[DFT (r2SCAN)] Ru4RhSr10O20 in #87, Ru-99 Mossbauer data: isomer shift at Ru nuclei with respect to a metallic Ru absorber = -0.22 mm/s, eQV_zz(Ru) = 0.39 mm/s, principal EFG component Vzz at the Ru site = 4.97 ×10²¹ V/m², Ru quadrupolar asymmetry parameter ηQ = 0.18
[r2SCAN+D3(BJ)+SOC] BiBa4AsO8 in #65, uniaxial strain ε = +1.5% along [100]: calculated lowest direct bandgap = 2.080 eV
[DFT (r2SCAN)] TaCa2Li3S6 in #12: electron effective mass m* = 1.00 m0
[r2SCAN+rVV10 with HSE06 band edges] CsSbH2Cl8 in #2, cesium vacancy defect (VCs), atomic chemical potentials pinned by the products of host decomposition (remark: further charges may be stable): E_f(q = 0, EF = E_VBM) = 0.79 eV, E_f(q = -1, EF = E_VBM) = 2.41 eV
[HSEsol+SOC] MoW2Nb (110) surface in #225, 9.0 Å thick film: electron work function = 4.8 eV
[DFT (r2SCAN)] MnAuSb2 in Pm: principal EFG component Vzz at the Mn site = -1.65 ×10²¹ V/m², Mn quadrupolar asymmetry parameter ηQ = 0.39, Mn NQCC (absolute value) = 13.2 MHz, highest Mn NQR frequency = 3.84 MHz
[DFT (r2SCAN)] amorphous ZrCuMoN (atomic ratio Zr:Cu:Mo:N = 31:27:26:16) (remark: a learned potential made the glass): ρ (Kubo-Greenwood, 300 K) = 185 μΩ cm
[DFT (r2SCAN)] Ti2Pd3In2 in R-3m: principal EFG component Vzz at the Ti site = 3.59 ×10²¹ V/m², Ti quadrupolar asymmetry parameter ηQ = 0.00, Ti NQCC (absolute value) = 21.4 MHz, highest Ti NQR frequency = 4.59 MHz, principal EFG component Vzz at the In site = -5.48 ×10²¹ V/m², In quadrupolar asymmetry parameter ηQ = 0.00
[DFT (r2SCAN)] Ti2HfO6 (113) surface in #60: surface energy per unit area = 1.2 J/m2
[hybrid DFT (HSE06)] Ca2Bi2O7 in C2/m: calculated lowest direct bandgap = 2.683 eV
[DFT (r2SCAN)] argutite (GeO2), fluorine at the oxygen position next to arsenic at the germanium position (FO–AsGe): (0/+2) level relative to the valence band maximum = 1.79 eV
[r2SCAN+rVV10] amorphous Ge24Si16Sb15Te45 (remark: a learned potential made the glass; this method failed its lab check; its conductivities tend to be low): vibrational thermal conductivity at 100 K in the Allen–Feldman model = 0.135 W m⁻¹ K⁻¹, vibrational thermal conductivity at 150 K in the Allen–Feldman model = 0.141 W m⁻¹ K⁻¹, vibrational thermal conductivity at 200 K in the Allen–Feldman model = 0.143 W m⁻¹ K⁻¹, vibrational thermal conductivity at 250 K in the Allen–Feldman model = 0.144 W m⁻¹ K⁻¹, vibrational thermal conductivity at 400 K in the Allen–Feldman model = 0.146 W m⁻¹ K⁻¹, vibrational thermal conductivity at 500 K in the Allen–Feldman model = 0.146 W m⁻¹ K⁻¹
[DFT (r2SCAN)] Fe (0001) surface in #166, 3.9 Å thick film: surface energy per unit area = 2.9 J/m2; vs measured: Fe (Im-3m): mean surface energy = 2 J/m²
[DFT (r2SCAN)] HoHS in #187: ΔHf = -1.8 eV per atom
[r2SCAN+rVV10] cubic MgSe(100) covered by cubic ScPtSb(100): work of interfacial separation = 0.993 J/m2, shortest nearest-neighbor distance across the interface = 2.67 Å, interfacial dipole shift = 0.683 eV
[r2SCAN+rVV10] BaZrAs2 in R3m: principal EFG component Vzz at the Ba site = -16.5 ×10²¹ V/m², Ba quadrupolar asymmetry parameter ηQ = 0.00, Ba NQCC (absolute value) = 93.9 MHz, highest Ba NQR frequency = 46.9 MHz, principal EFG component Vzz at the Zr site = -2.63 ×10²¹ V/m², Zr quadrupolar asymmetry parameter ηQ = 0.00
[r2SCAN+U] FeOF in #31, T = 300 K: a-axis κph within one 100 nm crystallite = 7.9 W m⁻¹ K⁻¹, κL ∥ b (within one 100 nm grain) = 4.5 W m⁻¹ K⁻¹, single-grain lattice thermal conductivity κl (c axis, 100 nm grain) = 5.5 W m⁻¹ K⁻¹
[r2SCAN+rVV10] TiBaTe3 in #194: (ρλ)_max (worst transport axis) = 68.2 ×10⁻¹⁶ Ω m²
[AMSET (on r2SCAN's bands)] TlTeI3 in #14, wavelength: 355, thickness: 2000, diameter: 50, bias: 3, gap: HSE06, bands: semilocal: electron mobility (μe) in the PD = 6.3 cm² V⁻¹ s⁻¹, μp in the photodiode = 3.5 cm² V⁻¹ s⁻¹
[DFT (r2SCAN)] Nb2ZrC2 in #71: first moment of the normalized zirconium partial phonon density of states = 187 cm^-1, first moment of the normalized niobium partial phonon density of states = 219 cm^-1, first moment of the normalized carbon partial phonon density of states = 585 cm^-1
[DFT (r2SCAN)] Cu2ThGe2 in #139: perceptual lightness L* = 78, CIE a* = -1, color parameter b* = 0.00, chroma C* = 1
[rSCAN] Si3Ge2Sn in #119, uniaxial strain ε = -1.2% along [001]: calculated band gap = 0.3 eV
[DFT (r2SCAN)] Zr3GeN2 in #194: average Bader charge of Zr = 1.69 e, average Bader charge of Ge = -1.17 e, average Bader charge of N = -1.95 e
[PBEsol+U] rutile VO2 (remark: has imaginary modes): electronic dielectric constant = 11.3, refr. index = 3.36, Δn = 0.243, reflectance R (hν < Eg) = 0.293, electronic dipole polarizability = 5.43 Å³ per formula unit, highest polar LO phonon frequency = 769 cm^-1; vs measured: electronic permittivity = 9 (rutile, along c, 353 K, metallic phase, free-carrier contribution excluded, infrared lattice modes); VO2 (rutile, P42/mnm): refractive index = 1.332 (film, at 1500 nm, 338 K, metallic phase, CVD at 550 °C, 0.6 L/min O2, transmittance and reflectance fit)
[HISS] Ga3B2P5 in Imm2: cell volume per atom = 16 Å3/atom
[AK13] ZnSr2Te2F2 in #115, cobalt at the zinc position (CoZn), 1 in every 4 substituted: total magnetization of the cell = 3.003 μ_B, maximum site-projected spin moment = 2.421 μ_B
[r2SCAN+U] NiTl2GeO6 in #12: magnetic moment = 0.0 μB per atom
[r2SCAN+rVV10] Ga2ScTlBr6 in #146: mean Bader basin volume V_Bader of Tl = 32.5 Å^3, mean Bader basin volume V_Bader of Sc = 10.5 Å^3, mean Bader basin volume V_Bader of Ga = 24.2 Å^3, mean Bader basin volume V_Bader of Br = 38.8 Å^3
[r2SCAN+rVV10] IrSrBaSi in #160: unscreened intraband plasma energy = 3.37 eV, lowest principal unscreened plasma frequency = 1.37 eV, lowest bulk plasmon energy = 10.88 eV, −Re(ε)/Im(ε) at a wavelength of 633 nm = 0.05, solar absorptance at zero transmittance = 48 %, T_vis of a 10 nm film = 42 %
[vdW-DF2] IrSrGe3 in #107: DOS near EF (about ±0.4 eV) = 0.367 states/eV per atom
[HSE06 + spin-orbit coupling] GaAs/MgS0.875Se0.0625Te0.0625 on Ge(110) (remark: this method failed a lab check: barrier for electrons): band offset CBM(MgS0.875Se0.0625Te0.0625) − CBM(GaAs) = 0.469 eV
[DFT (r2SCAN)] Pd9Sr2Ba in #166: intraband plasma frequency = 2.54 eV, RMS Fermi velocity = 2.30 ×10⁵ m/s, ρ0 × λ = 20.7 ×10⁻¹⁶ Ω m², minimum unscreened plasma frequency = 1.87 eV, ωp,max = 2.82 eV, ρλ product along the best axis = 16.5 ×10⁻¹⁶ Ω m²